DFT results

1. Ag2InZn (P4mm): DFT-r2SCAN states at the Fermi level per eV per atom of its element (Ag 4d) 0.037, states at the Fermi level per eV per atom of its element (Zn 3d) 0.006, states at the Fermi level per eV per atom of its element (In 5s) 0.10, states at the Fermi level per eV per atom of its element (In 5p) 0.37
2. NiGaCr4S8 (F-43m), at 300 K: DFT-r2SCAN frequency below which heat is carried in 100 nm grains (50%) 88 cm-1, frequency below which heat is carried in 100 nm grains (90%) 183 cm-1
3. CaGePd2 (Cmcm): DFT-r2SCAN unscreened plasma energy of free electrons 4.47 eV, least unscreened plasma energy over polarisations 2.18 eV, lowest plasmon 11.49 eV, plasmonic quality −ε1/ε2 at 633 nm 0.37, sunlight absorbed by an opaque piece 42 %, daylight through a 10 nm film 34 %
4. TiAl/CdS (000-1): r2SCAN with HSE06 band edges (remark: this method failed a lab check: a barrier's change between two contacts on one III–V crystal; this method failed a lab check: a barrier's change between two nitrides or other such compounds on Si or Ge) electron barrier 0.19 eV, hole barrier 1.98 eV
5. Ca4GaZn (P4/mmm): DFT-r2SCAN resistivity times mean free path along worst axis 18.0 ×10⁻¹⁶ Ω m², spin polarisation of current 1 %
6. Ba2CaC6O6N6 (R-3), O vacancy: DFT-HSE06 (remark: further charges may be stable) transition level above valence band (+2/+1) 0.82 eV, transition level below conduction band (+2/+1) 5.21 eV, transition level above valence band (+1/0) 2.25 eV, transition level below conduction band (+1/0) 3.78 eV, transition level above valence band (0/-1) 5.49 eV, transition level below conduction band (0/-1) 0.54 eV
7. BaLiPuTe3 (Cmcm): r2SCAN+rVV10 distance to the next valence band of its spin 0.05 eV
8. Ag2Br5Np (P1): r2SCAN+rVV10 energy above hull 84 meV/atom, cohesive energy 3.44 eV/atom, density 5.99 g/cm³, formation energy with spin-orbit coupling -1.075 eV/atom
9. Y6C2NO3 (C2/m): DFT-PBEsol longitudinal speed of sound in a polycrystal 7.045 km/s, transverse speed of sound in a polycrystal 4.255 km/s, elastic Debye temperature 574.0 K
10. FeGeHf (P-62m), j: 0.4, double counting: fixed, bands: r2scan, kelvin: 600: r2SCAN+DMFT at 600 K with J = 0.4 eV and a fixed double counting (remark: with mostly assumed scattering) paramagnet's electronic thermal conductivity at 600 K by DMFT 9.4 W/(m K)
11. Ba2LaRh9 (R-3m): DFT-r2SCAN colour CIELAB (L*) 82, colour CIELAB (a*) -1, colour CIELAB (b*) 5, colour CIELAB (C*) 5
12. BPSi2 (I-42d): r2SCAN + SOC (remark: The undoped crystal's own electrons and holes change the coefficient by 10 μV/K or more up to 10¹⁸ per cm³ at 600 K and up to 10¹⁹ at 900 K, and the second set's often at heavier doping and lower temperature too. Those values hang on the gap, and on giving electrons and holes the same relaxation time. r2SCAN usually makes a gap too narrow. HSE06 gives these bands a gap of 0.93 eV) undoped carriers of each sign (300 K) 4.1e+14 per cm³, undoped carriers of each sign (600 K) 2.9e+17 per cm³, undoped carriers of each sign (900 K) 3.5e+18 per cm³
13. LaSTe2 (Cmcm): r2SCAN+rVV10 band centre from the Fermi level (filled shells, Te 5p) -3.19 eV, electrons per atom (filled shells, S 3p) 4.7, band centre from the Fermi level (filled shells, S 3p) -3.10 eV
14. AgZnAuI4 (I-4), (101) surface: DFT-r2SCAN surface energy 0.04 J/m²
15. ZnSbAsO6 (P-31c): DFT-r2SCAN field gradient Vzz (O) -12.6 ×10²¹ V/m², field gradient's asymmetry (O) 0.48, quadrupole coupling size (O) 7.82 MHz, highest NQR line (O) 2.25 MHz
16. aluminium antimonide (F-43m), europium-for-aluminum substitution (Eu_Al): r2SCAN+rVV10 with HSE06 band edges zero phonon line (electron capture at charge 0) 1.08 eV, relaxation energy (electron capture at charge 0) 0.08 eV, emission peak if radiative (electron capture at charge 0) 1.00 eV, emission width at 300 K (electron capture at charge 0) 0.15 eV
17. ZnPdF6 (0001) (R-3)/AlF3 (0001) (R-3c) stack: r2SCAN+rVV10 with HSE06 band edges valence offset (film less substrate) 0.50 eV, conduction offset (film less substrate) -6.35 eV
18. BaCs2PbSb2 (Pmc2_1): r2SCAN shifted to the HSE06 gap + SOC refractive index at 589 nm (along a) 3.66, refractive index at 589 nm (along b) 3.77, refractive index at 589 nm (along c) 3.29
19. Cu6SnMoS8 (F-43m), +5.4% shear strain between [110] and [001]: B3PW91 computed smallest direct gap 2.053 eV
20. theta-aluminium oxide, +1.12% [100]/[010] shear strain: HSE06+BSE refractive index at 589 nm with excitons 1.802 [observed: unstrained Al2O3 (sapphire, R-3c): refractive index = 1.76 (birefringent)]
21. AlIn3Nb12 (Pmmm): DFT-r2SCAN resistivity times mean free path along worst axis 12.3 ×10⁻¹⁶ Ω m²
22. Nb2S (P4/nmm), +3% [110] uniaxial strain, lateral dimensions fixed: GFN1-xTB (tight binding) (remark: doubtful: it relaxed to a cell whose proportions differ from the given one's by over 8%) lowest optical phonon at the zone centre (negative if imaginary) -43.82 cm⁻¹
23. AsNiSc (F-43m), temperature: 300, bands: hse06, carriers: holes, doping: 19: strained cells' stresses (r2SCAN) longitudinal modulus, as AMSET was given it 228 GPa
24. titanite-type CaGe2O5 (C2/c), manganese-for-germanium substitution (Mn_Ge), Wyckoff 4e, x = 0, y = 0.69, z = 0.25: r2SCAN with HSE06 band edges unpaired electrons (charge +2) 1, unpaired electrons (charge +1) 2, unpaired electrons (charge 0) 3, unpaired electrons (charge -1) 4, unpaired electrons (charge -2) 5
25. VMn5Al4 (P4/mmm): DFT-r2SCAN permittivity at 633 nm (ε1) 3.1, permittivity at 633 nm (ε2) 18
26. GaPt4Sc2Sn (Amm2): DFT-r2SCAN states at the Fermi level per eV per atom of its element (Sc 3d) 0.40, states at the Fermi level per eV per atom of its element (Pt 5d) 0.17, states at the Fermi level per eV per atom of its element (Ga 4s) 0.038, states at the Fermi level per eV per atom of its element (Ga 4p) 0.43, states at the Fermi level per eV per atom of its element (Sn 5s) 0.033, states at the Fermi level per eV per atom of its element (Sn 5p) 0.28
27. SnTe (Pm-3m): r2SCAN+rVV10 net magnetic moment 0.00 μB per atom
28. K-struvite (KMgPO4·6H2O): r2SCAN+rVV10 (remark: has imaginary modes; without LO-TO splitting) highest zone-center phonon frequency 3514 cm⁻¹
29. monoclinic HfO2 (P21/c), Sr on Hf's site next to Y on Hf's site: DFT-HSE06 (remark: the host may rearrange around Sr_Hf–Y_Hf(0); shallow levels aren't counted) highest stable charge 0 e
30. Ag2HgGeTe2Se2 (C2), (001) surface, ending in half a plane of Hg over Te: r2SCAN+rVV10 mean surface energy 0.36 J/m², mean tensile surface stress averaged over directions 0.2 N/m
31. CoLa2RuSi2 (P-4m2): DFT-r2SCAN absorption of a small sphere in water (400 to 700 nm) 14 μm²/μm³, absorption of a small sphere in water (700 to 1350 nm) 5.5 μm²/μm³
32. MoNbSi8W2 (Cmmm): HISS density of states within about 0.4 eV of the Fermi level 0.163 states/eV per atom